DFT results

TiMoFe$_2$ (space group No. 123)
functional: DFT-PBE
cell volume V: 53.21 Å³
number of atoms in the cell: 4

PdHf$_2$O$_6$ (space group No. 14)
functional: DFT-r2SCAN
volume of the unit cell: 817.9 Å³
number of formula units Z: 8
volume per atom: 11.36 Å³

ScGa2AlO6 (space group R3)
functional: MACE-MPA-0 (machine-learned potential)
unit cell volume (hexagonal axes): 303.5 Å³
number of atoms in the cell: 30

Zn2STe (space group P3m1)
functional: DFT-PBEsol
cell volume (4 atoms): 93.40 Å³

ScF$_3$ (space group No. 221)
functional: CHGNet 0.3.0+D3(BJ) (machine-learned potential)
unit-cell volume (4 atoms): 66.51 Å³

Hf$_3$NbN$_4$ (space group No. 47)
functional: DFT-PBEsol
unit cell volume (Z = 1): 89.53 Å³

PdCo2PtIn2 (space group P3m1)
functional: DFT-HSE06
unit-cell volume: 97.50 Å³
number of formula units Z: 1

Ag$_4$MnSeO$_6$ (space group No. 15)
functional: PBE+U
volume of the conventional unit cell: 647.5 Å³
number of atoms in the cell: 48

scheelite SrWO$_4$ (space group No. 88)
functional: DFT-r2SCAN
unit cell volume: 352.3 Å³
number of formula units Z: 4

D019 WCo3 (space group P63/mmc)
functional: HSEsol
remark: doubtful
volume of the conventional unit cell: 89.52 Å³
number of atoms in the cell: 8

Y$_3$C$_3$SBr (space group No. 12)
functional: r2SCAN+rVV10
volume of the unit cell (Z = 4): 591.4 Å³

La$_3$ScIn$_4$ (space group No. 107)
functional: SevenNet-0 (machine-learned potential)
unit cell volume (Z = 2): 466.6 Å³

RbVBr$_3$ (space group No. 194)
functional: DFT-PBE
conventional cell volume (10 atoms): 322.6 Å³

ordered InTe$_{0.5}$Se$_{0.5}$ (space group No. 160)
functional: PET-OMat-S (machine-learned potential)
unit cell volume (hexagonal axes): 352.2 Å³
number of atoms in the cell: 12

AuAg2Bi4 (space group C2/m)
functional: DFT-r2SCAN
cell volume V: 371.2 Å³
number of formula units Z: 2
volume per atom: 26.51 Å³

U$_2$Zr (space group No. 191)
functional: MS1
unit cell volume: 58.82 Å³
number of atoms in the cell: 3

CoVO$_4$ (space group No. 78)
functional: r2SCAN+U
volume of the unit cell: 223.7 Å³
number of formula units Z: 4

rhombohedral CsGeBr$_3$
functional: DFT-PBE
cell volume V (hexagonal axes): 573.4 Å³
number of atoms in the cell: 15
volume per atom: 38.23 Å³

MgHfN$_2$ (space group No. 156)
functional: DFT-r2SCAN
unit cell volume: 49.68 Å³
number of formula units Z: 1

Mg2Sn3S3Se2 (space group R-3m)
functional: DFT-r2SCAN
volume of the unit cell (hexagonal axes, 30 atoms): 693.9 Å³

W6SeS3 (space group Amm2)
functional: rVV10
unit cell volume: 352.4 Å³
number of formula units Z: 2

HgAl2Te2Se2 (space group P1)
functional: DFT (LDA)
volume of the conventional unit cell (Z = 1): 196.2 Å³

HfTi$_2$V$_2$N$_5$ (space group No. 139)
functional: PET-OMat-S (machine-learned potential)
volume of the conventional unit cell: 196.9 Å³
number of atoms in the cell: 20

H$_5$NCl$_2$ (space group No. 44)
functional: r2SCAN+D3(BJ)
unit cell volume: 218.2 Å³
number of formula units Z: 2